Task: estimate the r2SCAN+rVV10 result for C$_{8}$H$_{5}$F (P2$_{1}$).
Answer: unit cell volume 285.3 Å³ and number of atoms in the cell 28

Q: What does PBE give for MoSiAs (P4/nmm)?
A: The unit cell volume is 93.38 Å³, the number of atoms in the cell is 6 and the volume per atom is 15.56 Å³.

Task: estimate the PBEsol result for TaMo$_{2}$W$_{3}$Al$_{2}$ (C2).
Answer: unit cell volume 246.4 Å³, number of formula units Z 2 and volume per atom 15.40 Å³

Task: estimate the r2SCAN+rVV10 result for ordered ZrS$_{1.5}$Se$_{0.5}$ (Pm).
Answer: unit cell volume (6 atoms) 141.6 Å³